According to hybrid DFT (HSE06), the (Mg_Zr–La_Zr) defect complex in monoclinic zirconium(IV) oxide (remark: the host may rearrange around La_Zr–Mg_Zr(-1)) has a total magnetic moment in charge state -1 of 0 μB.